First-principles data

According to r²SCAN+rVV10, Zn2TeSe (P3m1) has an energy of the nonpolar reference structure relative to the polar phase of 224 meV per atom.